We ran r2SCAN on K3Ag5F8 in Amm2 and found that its unit-cell volume is 506.4 Å³ and its number of formula units Z is 2.

We ran r²SCAN+rVV10 on Cu₂Sr₄NaSi₂Cl₃ in R3̄m, rhombohedral and found that its unit-cell volume (hexagonal axes, Z = 3) is 887.4 Å³.

We ran SevenNet-0 (machine-learned potential) on molybdenum (Mo) and found that its unit-cell volume (2 atoms) is 31.77 Å³.

We ran MACE-MPA-0 (machine-learned potential) on PtRhWV in Pmmm, orthorhombic and found that its unit-cell volume is 58.76 Å³ and its number of formula units Z is 1.

When YNa₃O₃ in Pm3̄m, cubic is calculated with OFR2, the unit-cell volume is 99.16 Å³ and the number of atoms in the cell is 7.

We ran HSE06 on CsTi₂P₃O₁₂ in R3̄c, rhombohedral and found that its unit-cell volume (hexagonal axes, 108 atoms) is 1426 Å³.

When Y₂AsN in P4/mmm, tetragonal is calculated with HSE06, the unit-cell volume is 79.57 Å³, the number of formula units Z is 1 and the volume per atom is 19.89 Å³.

We ran r2SCAN on Pb₂In₄AgLiSr₂ in Amm2, orthorhombic and found that its unit-cell volume (Z = 2) is 552.6 Å³ and its volume per atom is 27.63 Å³.

When GaOsSr₂ in R3m, rhombohedral is calculated with r²SCAN+SOC, the unit-cell volume (hexagonal axes) is 399.1 Å³ and the number of atoms in the cell is 12.

We ran r²SCAN+D3(BJ)-ATM on yttrium oxybromide (YOBr) in R3̄m, rhombohedral and found that its unit-cell volume (hexagonal axes, Z = 6) is 377.5 Å³.

When InZnLaEu in Imm2, orthorhombic is calculated with HSE12s, the unit-cell volume (Z = 2) is 243.8 Å³.

When PdMgDy in P6̄2m, hexagonal is calculated with r2SCAN, the unit-cell volume (9 atoms) is 192.6 Å³ and the volume per atom is 21.40 Å³.